Formula	Symmetry	Theory	Volume of the conventional unit cell [Å³]	Number of formula units Z
Bi<sub>4</sub>GaGe<sub>4</sub>O<sub>14</sub>(AsO<sub>4</sub>)	Pm, no. 6	HSE06	432.0	1